Computed values

La₂RuAuC (lanthanum ruthenium gold carbide) in P4/mmm by r2SCAN → n(La 5d) per atom summed over filled states 2.0, occupied La 5d band center relative to the Fermi level -2.43 eV, n(La 4f) per atom summed over filled states 0.2, occupied La 4f band center relative to the Fermi level -1.97 eV, n(Ru 4d) per atom summed over filled states 7.1, occupied Ru 4d band center relative to the Fermi level -2.14 eV
CuCd₂(PO₄)₂ in P1̄ by r2SCAN → computed band-gap energy 1.9 eV
interface between CuZn (110) and LiCl (001) (rock salt structure) by r²SCAN+rVV10 with HSE06 band edges → n-SBH 4.34 eV
C₁₇H₁₆N₂ in P1̄, V(C) defect, site 2i at 0.15 0.85 0.67, in equilibrium with the phases into which the crystal would decompose by r²SCAN+rVV10 with HSE06 band edges → formation energy E_f of the defect with charge 0 for a Fermi level at the top of the valence band 0.72 eV, formation energy E_f of the defect with charge -1 for a Fermi level at the top of the valence band 3.97 eV
ZnTeO₄ in Pbcn by r2SCAN → mh* along b 0.81 m0, effective mass of holes in the a direction 2.0 m0, m*h,∥c 9.7 m0
film of rhombohedral CsICl₂ (011̄2) on γ-Bi₂MoO₆ (120) by r²SCAN+rVV10 with HSE06 band edges → valence band offset of CsICl₂ with respect to Bi₂MoO₆ 0.542 eV, conduction band offset of CsICl₂ with respect to Bi₂MoO₆ 0.703 eV
Cd₄HgS₅ (cadmium mercury sulfide) in I4̄ by PBEsol → lowest optical phonon frequency at Γ (imaginary shown as negative) 42.08 1/cm
Rh-Ir-Cu compound Rh₆Ir₂Cu in C2/m by r2SCAN → spectral reflectance R(λ) at 450 nm 76 %, spectral reflectance R(λ) at 550 nm 79 %, spectral reflectance R(λ) at 633 nm 80 %, spectral reflectance R(λ) at 650 nm 81 %
La₂PtCuGe₄ (lanthanum platinum copper germanide) in Amm2 by r2SCAN → ⟨q_Bader⟩(La) 1.56 e, ⟨q_Bader⟩(Pt) -1.26 e, ⟨q_Bader⟩(Cu) -0.31 e, ⟨q_Bader⟩(Ge) -0.39 e
Co-Ag-Al compound Co₄AgAl₅ in P4/mmm by r2SCAN → volume per atom 12 Å^3/atom
Cs₂Hg₂UBr₆ (cesium mercury uranium bromide) in C2/m by r²SCAN+rVV10 → m*_DOS (electrons) 14 m0, effective density of states in the conduction band at 300 K 1.4e+21 per cm³, separation between the lowest conduction band and the next one of the same spin 0.00 eV, energy of the opposite-spin conduction band minimum above the CBM 0.85 eV, hole eff. mass 33 m0, valence band DOS mass 9.6 m0
Ca₄BiSbO in I4mm by r²SCAN and r²SCAN+rVV10 (remark: signs depend on the cell's orientation) → linear electrooptic coefficient r13 (ionic term) 2.23 pm/V, linear electrooptic coefficient r33 (ionic term) 1.03 pm/V, linear electrooptic coefficient r51 (ionic term) 0.25 pm/V
InPS in P2₁/m by r2SCAN → lowest optical phonon frequency at Γ (imaginary shown as negative) 40.80 1/cm
tungsten trisulfide in Pm3̄m, -0.5% uniaxial strain along [111] by PET-OMat-S (machine-learned potential) → volume per atom 26 Å^3/atom
Hf-Ag-Au compound HfAg₂Au in I4/mmm, on the lattice of TiAg2Au by HSE06 (remark: doubtful: it relaxed to a cell whose proportions differ from the given one's by over 8%) → lowest optical phonon frequency at Γ (imaginary shown as negative) 93.82 1/cm
strontium selenite in P2₁/c, S(O) defect, site 4e at 0.35 -0.06 0.77 by HSE06 → (0/4+) level relative to the valence band maximum 0.68 eV, (0/4+) level's depth below the conduction band minimum 5.21 eV